DFT results

AsLaTe (Pnma), interchange of one As atom and one Te atom, charge: 0 by r2SCAN+rVV10 → energy to exchange two nearby atoms 1.04 eV
AuF6I (Immm) by optB88-vdW (remark: doubtful) → mean electron effective mass 0.63 m_e
Ir2Si (Fm-3m) by GGA-PBEsol → bulk modulus 278 GPa
Ag2HgS3SeSi (Cm) by G0W0 from r2SCAN (with r2SCAN's spin-orbit coupling added) → calculated least direct gap by G0W0 with spin-orbit coupling 1.58 eV, calculated excess of the least direct gap over the band gap by G0W0 with spin-orbit coupling 0.17 eV
Mg2MnN2 (magnesium manganese nitride) (C2/m), T = 300 K by r²SCAN → frequency below which heat is carried in 100 nm grains (50%) 122 cm-1, frequency below which heat is carried in 100 nm grains (90%) 314 cm-1
MnHfCl6 (manganese hafnium chloride) (R-3) by r2SCAN+U+rVV10 → distance to the next valence band of its spin 0.01 eV
SmPtAl (Pnma) by r²SCAN (remark: 4f moments left out) → net magnetic moment 0.00 μB/atom
BaPdSi (barium palladium silicide) (P2_13) by r²SCAN → highest phonon energy 40 meV
Sc3Rh5Pd2P2 (I4/mmm) by r²SCAN → field gradient Vzz (P) -0.80 ×10²¹ V/m², field gradient's asymmetry (P) 0.00
CdGa4Sb4Se (R3m) by r²SCAN → net magnetic moment 0.00 μB/atom
ScLuO3 (Ia-3), configurationally random alloy by r²SCAN → volume 12.9 Å³/atom
HfNbV2C4 (hafnium niobium vanadium carbide) (Cmmm) by HSE06 → calculated band gap 0.00 eV
CrP2RbS4Se3 (C2) by r2SCAN+rVV10 → mean electron effective mass 6.80 m_e
La7Ir4Pd (Cm) by r²SCAN → calculated band gap with spin-orbit coupling 0.00 eV
Mg2Ga2Se3S2 (P-3m1) by r2SCAN+rVV10 → energy above hull 4 meV/atom, cohesive energy 3.80 eV/atom, density 4.10 g/cm³
TaP (tantalum phosphide) (I4_1md), ε_[110] = -2.4%, uniaxial by r²SCAN → volume 15.5 Å³/atom